Simulation summary

Formula & Space group & System & Method & Result & measured \\
\hline
orthorhombic perovskite LaGaO$_{3}$ & - & on the r2SCAN structure & QSGW & calculated band gap 7.14 eV & band gap 4.4 eV (orthorhombic perovskite) \\
CuMn$_{2}$O$_{6}$ & P$\bar{3}$1m, trigonal & - & r2SCAN+U+rVV10 & mean imaginary part of the interband dielectric function from 800 to 2500 nm 8.3 & - \\